First-principles data

At the r²SCAN level, PbCd2ZnSe4 (space group P1) shows an average volume per atom of 27 A^3/atom.